First-principles data

Compound  Space group  Theory  Heat capacity at constant volume (50 K) [J/(mol K)]  Heat capacity at constant volume (100 K) [J/(mol K)]  Heat capacity at constant volume (200 K) [J/(mol K)]  Heat capacity at constant volume (298 K) [J/(mol K)]  Heat capacity at constant volume (600 K) [J/(mol K)]  Heat capacity at constant volume (1000 K) [J/(mol K)]
HfRb₂F₆  P3̄m1  r2SCAN  81.0  133.2  179.1  198.9  216.9  221.4
LiBaAgGeS4  I-4  r2SCAN  60.8  113.6  164.0  181.6  194.4  197.6
CdRbBr₃  Pnma  r²SCAN+rVV10  73.5  106.5  119.5  122.5  124.0  124.5
BeZnS₂  Pna2₁  r2SCAN  13.6  36.0  67.2  81.6  94.4  97.6